Formula & Space group & Functional & Result \\
\hline
Nb$_{9}$O$_{25}$P & C2, monoclinic & r2SCAN shifted to the HSE06 gap & refractive index n$_{b}$ at 589 nm 2.20; index of refraction at 6° to the a-axis for a wavelength of 589 nm 2.23; refractive index at 589 nm nearly normal to the ab plane 2.23 \\
Al$_{4}$Sr$_{3}$Si$_{2}$ & C2/m, monoclinic & r²SCAN & Im ε$_{inter}$ at ħω = 0.5 eV 16; Im ε$_{inter}$ at ħω = 0.75 eV 11; Im ε$_{inter}$ at ħω = 1 eV 10; Im ε$_{inter}$ at ħω = 1.25 eV 7.1; Im ε$_{inter}$ at ħω = 1.5 eV 7.5; Im ε$_{inter}$ at ħω = 2 eV 14 \\